Simulation summary

Compound	Space group	Functional	Result
C₄H₁₂AlN	#14	r2SCAN+SOC	hole-band spin splitting 0.00 meV; coefficient α of the SOC-induced valence-band spin splitting 0.00 eV Å; energy separation of the spin-split conduction bands 0.00 meV; CB spin-splitting coefficient α 0.00 eV Å
RbMgBO3	P213	r2SCAN+SOC	hole-band spin splitting 5 meV; energy separation of the spin-split conduction bands 0.00 meV
C₂H₇IN₆	#33	r2SCAN+SOC	hole-band spin splitting 17 meV; coefficient α of the SOC-induced valence-band spin splitting 0.13 eV Å; energy separation of the spin-split conduction bands 0.00 meV
LiTl₂RhCl₆	#164	r2SCAN+SOC	hole-band spin splitting 0.00 meV; coefficient α of the SOC-induced valence-band spin splitting 0.00 eV Å; energy separation of the spin-split conduction bands 0.00 meV; CB spin-splitting coefficient α 0.00 eV Å
C11H22INO2	P21	r2SCAN+SOC	hole-band spin splitting 13 meV; coefficient α of the SOC-induced valence-band spin splitting 0.08 eV Å; energy separation of the spin-split conduction bands 0.00 meV
CsBaVS₄	#11	r2SCAN+SOC	hole-band spin splitting 0.00 meV; coefficient α of the SOC-induced valence-band spin splitting 0.00 eV Å; energy separation of the spin-split conduction bands 0.00 meV; CB spin-splitting coefficient α 0.00 eV Å
PtIn₆Ga₂O₈	#225	r2SCAN+SOC	hole-band spin splitting 0.00 meV; coefficient α of the SOC-induced valence-band spin splitting 0.00 eV Å; energy separation of the spin-split conduction bands 0.00 meV; CB spin-splitting coefficient α 0.00 eV Å
Rb₂Hg(SeO₃)₂	#166	r2SCAN+SOC	hole-band spin splitting 0.00 meV; coefficient α of the SOC-induced valence-band spin splitting 0.00 eV Å; energy separation of the spin-split conduction bands 0.00 meV; CB spin-splitting coefficient α 0.00 eV Å
RbAg₃Br₄	#121	r2SCAN+SOC	hole-band spin splitting 0.00 meV; coefficient α of the SOC-induced valence-band spin splitting 0.11 eV Å; energy separation of the spin-split conduction bands 0.00 meV
LaCrO₄Br	#12	r2SCAN+SOC	hole-band spin splitting 0.00 meV; coefficient α of the SOC-induced valence-band spin splitting 0.00 eV Å; energy separation of the spin-split conduction bands 0.00 meV; CB spin-splitting coefficient α 0.00 eV Å
K2AuPO4	P21/m	r2SCAN+SOC	hole-band spin splitting 0.00 meV; coefficient α of the SOC-induced valence-band spin splitting 0.00 eV Å; energy separation of the spin-split conduction bands 0.00 meV; CB spin-splitting coefficient α 0.00 eV Å
ZrF4	P21/c	r2SCAN+SOC	hole-band spin splitting 0.00 meV; coefficient α of the SOC-induced valence-band spin splitting 0.00 eV Å; energy separation of the spin-split conduction bands 0.00 meV; CB spin-splitting coefficient α 0.00 eV Å
YbBr₂	#60	r2SCAN+SOC	hole-band spin splitting 0.00 meV; coefficient α of the SOC-induced valence-band spin splitting 0.00 eV Å; energy separation of the spin-split conduction bands 0.00 meV; CB spin-splitting coefficient α 0.00 eV Å
CuScSnSeS₂	#63	r2SCAN+SOC	hole-band spin splitting 0.00 meV; coefficient α of the SOC-induced valence-band spin splitting 0.00 eV Å; energy separation of the spin-split conduction bands 0.00 meV; CB spin-splitting coefficient α 0.00 eV Å
C₉H₂₄Cl₂N₂O	#2	r2SCAN+SOC	hole-band spin splitting 0.00 meV; coefficient α of the SOC-induced valence-band spin splitting 0.00 eV Å; energy separation of the spin-split conduction bands 0.00 meV; CB spin-splitting coefficient α 0.00 eV Å
RbLiTlCl₃	#11	r2SCAN+SOC	hole-band spin splitting 0.00 meV; coefficient α of the SOC-induced valence-band spin splitting 0.00 eV Å; energy separation of the spin-split conduction bands 0.00 meV; CB spin-splitting coefficient α 0.00 eV Å